Calculated properties

PdAu5Zn6 in Immm | r²SCAN | energy above the ground-state hull 8 meV atom⁻¹ | cohesive energy of the solid 2.79 eV atom⁻¹ | density of states at the Fermi energy 0.24 per eV per atom | bare electronic specific heat coefficient γ 7.0 mJ/(mol K²) | density 13.4 g/cm3 | heat of formation with spin-orbit effects included -0.291 eV atom⁻¹
Ba2PdRuO6 in I4/m | r²SCAN | energy above the ground-state hull 66 meV atom⁻¹ | cohesive energy of the solid 4.96 eV atom⁻¹ | density of states at the Fermi energy 0.32 per eV per atom | bare electronic specific heat coefficient γ 7.6 mJ/(mol K²) | density 6.87 g/cm3
Sr₃Rh₄Bi₄ intermetallic in I4̄3m | r²SCAN+rVV10 | energy above the ground-state hull 99 meV atom⁻¹ | cohesive energy of the solid 4.07 eV atom⁻¹ | density of states at the Fermi energy 0.42 per eV per atom | bare electronic specific heat coefficient γ 10.9 mJ/(mol K²) | density 8.86 g/cm3 | heat of formation with spin-orbit effects included -0.463 eV atom⁻¹
ytterbium nickel boride YbNiB₄ in Pbam | r²SCAN | energy above the ground-state hull 30 meV atom⁻¹ | cohesive energy of the solid 5.76 eV atom⁻¹ | density of states at the Fermi energy 0.34 per eV per atom | bare electronic specific heat coefficient γ 4.74 mJ/(mol K²) | density 8.18 g/cm3 | heat of formation with spin-orbit effects included -0.541 eV atom⁻¹
tantalum tungsten silicide TaW₄Si₁₀ in I4/mmm | r²SCAN | energy above the ground-state hull 16 meV atom⁻¹ | cohesive energy of the solid 6.09 eV atom⁻¹ | density of states at the Fermi energy 0.14 per eV per atom | bare electronic specific heat coefficient γ 5.0 mJ/(mol K²) | density 9.74 g/cm3 | heat of formation with spin-orbit effects included -0.307 eV atom⁻¹
calcium aluminum silicide Ca₄AlSi₃ in Pmm2 | r²SCAN | energy above the ground-state hull 11 meV atom⁻¹ | cohesive energy of the solid 3.78 eV atom⁻¹ | density of states at the Fermi energy 0.22 per eV per atom | bare electronic specific heat coefficient γ 4.16 mJ/(mol K²) | density 2.27 g/cm3
Hf₄Co₃Ni intermetallic in R3̄m | r²SCAN | energy above the ground-state hull 48 meV atom⁻¹ | cohesive energy of the solid 5.92 eV atom⁻¹ | density of states at the Fermi energy 0.61 per eV per atom | bare electronic specific heat coefficient γ 11.52 mJ/(mol K²) | density 12.4 g/cm3 | heat of formation with spin-orbit effects included -0.396 eV atom⁻¹
strontium rhodium copper silicide SrRhCuSi₂ in I4̄m2 | r²SCAN | energy above the ground-state hull 95 meV atom⁻¹ | cohesive energy of the solid 4.69 eV atom⁻¹ | density of states at the Fermi energy 0.55 per eV per atom | bare electronic specific heat coefficient γ 6.50 mJ/(mol K²) | density 5.85 g/cm3
YCoRh₂Ga₄ intermetallic in R3̄m | r²SCAN | energy above the ground-state hull 83 meV atom⁻¹ | cohesive energy of the solid 4.50 eV atom⁻¹ | density of states at the Fermi energy 0.40 per eV per atom | bare electronic specific heat coefficient γ 7.44 mJ/(mol K²) | density 8.27 g/cm3
Y₂Co₂Sn intermetallic in C2/c | r²SCAN | energy above the ground-state hull 136 meV atom⁻¹ | cohesive energy of the solid 4.56 eV atom⁻¹ | density of states at the Fermi energy 0.45 per eV per atom | bare electronic specific heat coefficient γ 5.35 mJ/(mol K²) | density 6.79 g/cm3 | heat of formation with spin-orbit effects included -0.367 eV atom⁻¹
yttrium gallium tin germanide Y₂GaSnGe in Pmmn | r²SCAN | energy above the ground-state hull 69 meV atom⁻¹ | cohesive energy of the solid 4.39 eV atom⁻¹ | density of states at the Fermi energy 0.44 per eV per atom | bare electronic specific heat coefficient γ 5.20 mJ/(mol K²) | density 6.27 g/cm3 | heat of formation with spin-orbit effects included -0.745 eV atom⁻¹
lanthanum scandium arsenide LaScAs₂ in R3̄m | r²SCAN | energy above the ground-state hull 56 meV atom⁻¹ | cohesive energy of the solid 5.08 eV atom⁻¹ | density of states at the Fermi energy 0.09 per eV per atom | bare electronic specific heat coefficient γ 0.84 mJ/(mol K²) | density 5.55 g/cm3